With r2SCAN meta-GGA, we obtain for CaCdGe (P-62m) a visible light transmittance of a film 10 nm thick of 15 %, a plasmonic figure of merit −ε′/ε″ at 300 nm of 0.6319, a 300 nm reflectivity of 58 % and a polarization-dependent reflectance difference (300 nm) of 4 points.